DFT results

Within r²SCAN+rVV10 with HSE06 band edges, an O antisite on the Br site in tetragonal tungsten tetrabromide oxide in I4 is found to have a transition level above valence band (+1/0) of 0.42 eV, a transition level below conduction band (+1/0) of 1.38 eV, a transition level above valence band (0/-1) of 0.99 eV and a transition level below conduction band (0/-1) of 0.81 eV.
hexagonal neodymium heptatantalate in P-6c2 (for T = 300 K) was studied in DFT (r2SCAN), where its lattice thermal conductivity within one 100 nm grain (a) equals 1.4 W/(m K), its lattice thermal conductivity within one 100 nm grain (b) equals 1.4 W/(m K) and its lattice thermal conductivity within one 100 nm grain (c) equals 2.1 W/(m K).